formula & symmetry & case & method & unpaired electrons (charge +1) & unpaired electrons (charge 0) & unpaired electrons (charge -1) \\
\hline
beryllium phosphinate (Be(H₂PO₂)₂) & P4₁2₁2 & Ga_{Be} & r²SCAN+rVV10 with HSE06 band edges & 0.00 & 1 & 0.00 \\
As2 O1 Sr4 & I4/mmm & Fe_{Sr}, site 4c at 0 0.5 0 & r²SCAN+rVV10 with HSE06 band edges & 5 & 4 & 3 \\